Pb2AlCl7 (Pmn21, No. 31)
functional: a learned potential, harmonic, at constant volume, on a structure that the potential relaxed and DFT didn't
harmonic heat capacity at 298 K by a learned potential: 232 J/(mol K)

Cs2K2AuBi (Cmcm), element: Cs
functional: a learned potential, harmonic, at constant volume, on a structure that the potential relaxed and DFT didn't
harmonic heat capacity at 298 K by a learned potential: 148.2 J/(mol K)

chalcopyrite silver gallium ditelluride (AgGaTe2), element: Ag
functional: a learned potential, harmonic, at constant volume, on a structure that the potential relaxed and DFT didn't
harmonic heat capacity at 298 K by a learned potential: 96.4 J/(mol K)

Hg2Ta2O7 (Fd-3m)
functional: a learned potential, harmonic, at constant volume, on a structure that the potential relaxed and DFT didn't
harmonic heat capacity at 298 K by a learned potential: 220 J/(mol K)

SrPd2H3 (Immm)
functional: a learned potential, harmonic, at constant volume, on a structure that the potential relaxed and DFT didn't
harmonic heat capacity at 298 K by a learned potential: 106.8 J/(mol K)

Zr5F16 (P4/nnc, No. 126)
functional: a learned potential, harmonic, at constant volume, on a structure that the potential relaxed and DFT didn't
harmonic heat capacity at 298 K by a learned potential: 433 J/(mol K)

Na2ZnTiSe4 (I-42m, No. 121), element: Na
functional: a learned potential, harmonic, at constant volume, on a structure that the potential relaxed and DFT didn't
harmonic heat capacity at 298 K by a learned potential: 189.6 J/(mol K)

AgTe2 (Pa-3)
functional: a learned potential, harmonic, at constant volume, on a structure that the potential relaxed and DFT didn't
harmonic heat capacity at 298 K by a learned potential: 73.5 J/(mol K)

h-ZrRuAs
functional: a learned potential, harmonic, at constant volume, on a structure that the potential relaxed and DFT didn't
harmonic heat capacity at 298 K by a learned potential: 69.9 J/(mol K)

Sc2NiIrH (P4/mmm, No. 123), element: H
functional: a learned potential, harmonic, at constant volume, on a structure that the potential relaxed and DFT didn't
harmonic heat capacity at 298 K by a learned potential: 99.0 J/(mol K)

LaTc4Si2 (Cmmm, No. 65)
functional: a learned potential, harmonic, at constant volume, on a structure that the potential relaxed and DFT didn't
harmonic heat capacity at 298 K by a learned potential: 157.5 J/(mol K)

RbHf2N3 (I4/mmm)
functional: PET-MAD, harmonic, at constant volume, on a structure that the potential relaxed and DFT didn't
harmonic heat capacity at 298 K by a learned potential: 120.6 J/(mol K)

NaAgSc2O4 (P-3m1)
functional: a learned potential, harmonic, at constant volume, on a structure that the potential relaxed and DFT didn't
harmonic heat capacity at 298 K by a learned potential: 157.6 J/(mol K)

CsNa5S3 (P-3m1, No. 164)
functional: a learned potential, harmonic, at constant volume, on a structure that the potential relaxed and DFT didn't
harmonic heat capacity at 298 K by a learned potential: 212.4 J/(mol K)

MnCrIr2O5F3 (Pmn21, No. 31)
functional: a learned potential, harmonic, at constant volume, on a structure that the potential relaxed and DFT didn't
harmonic heat capacity at 298 K by a learned potential: 223 J/(mol K)

BaCd2Pb2 (I4/mmm, No. 139), element: Ba
functional: a learned potential, harmonic, at constant volume, on a structure that the potential relaxed and DFT didn't
harmonic heat capacity at 298 K by a learned potential: 123.0 J/(mol K)

LaZnSbO (P4/nmm, No. 129), element: Sb
functional: a learned potential, harmonic, at constant volume, on a structure that the potential relaxed and DFT didn't
harmonic heat capacity at 298 K by a learned potential: 91.6 J/(mol K)

LaNiHg2 (Cmcm, No. 63)
functional: a learned potential, harmonic, at constant volume, on a structure that the potential relaxed and DFT didn't
harmonic heat capacity at 298 K by a learned potential: 97.6 J/(mol K)

K2O2 (Immm)
functional: a learned potential, harmonic, at constant volume, on a structure that the potential relaxed and DFT didn't
harmonic heat capacity at 298 K by a learned potential: 87.6 J/(mol K)
measured: K2O2 (Cmce): heat capacity 110 J/(mol K) (298 K)

RbBiO3 (Pm-3m)
functional: a learned potential, harmonic, at constant volume, on a structure that the potential relaxed and DFT didn't
harmonic heat capacity at 298 K by a learned potential: 109.0 J/(mol K)

InAlO3 (R3m, No. 160)
functional: a learned potential, harmonic, at constant volume, on a structure that the potential relaxed and DFT didn't
harmonic heat capacity at 298 K by a learned potential: 88.0 J/(mol K)

Li2CdAl2Te5 (C2, No. 5)
functional: a learned potential, harmonic, at constant volume, on a structure that the potential relaxed and DFT didn't
harmonic heat capacity at 298 K by a learned potential: 228 J/(mol K)

RbAgSe (P63/mmc), element: Rb
functional: a learned potential, harmonic, at constant volume, on a structure that the potential relaxed and DFT didn't
harmonic heat capacity at 298 K by a learned potential: 73.2 J/(mol K)

LiWO4H (P21/c, No. 14)
functional: a learned potential, harmonic, at constant volume, on a structure that the potential relaxed and DFT didn't
harmonic heat capacity at 298 K by a learned potential: 116.2 J/(mol K)

BaSrTiO4 (I4mm)
functional: a learned potential, harmonic, at constant volume, on a structure that the potential relaxed and DFT didn't
harmonic heat capacity at 298 K by a learned potential: 144.2 J/(mol K)

LiTl2CuS2 (P-4m2), element: Cu
functional: a learned potential, harmonic, at constant volume, on a structure that the potential relaxed and DFT didn't
harmonic heat capacity at 298 K by a learned potential: 138.6 J/(mol K)

Heusler Pd2HfAl (Fm-3m)
functional: a learned potential, harmonic, at constant volume, on a structure that the potential relaxed and DFT didn't
harmonic heat capacity at 298 K by a learned potential: 95.2 J/(mol K)

Na2CdGeO4 (I-42m, No. 121)
functional: a learned potential, harmonic, at constant volume, on a structure that the potential relaxed and DFT didn't
harmonic heat capacity at 298 K by a learned potential: 156.8 J/(mol K)

K3Cd2ZnSb3 (P-62m, No. 189)
functional: a learned potential, harmonic, at constant volume, on a structure that the potential relaxed and DFT didn't
harmonic heat capacity at 298 K by a learned potential: 218.7 J/(mol K)

ScPtSi (P-62m, No. 189)
functional: a learned potential, harmonic, at constant volume, on a structure that the potential relaxed and DFT didn't
harmonic heat capacity at 298 K by a learned potential: 67.2 J/(mol K)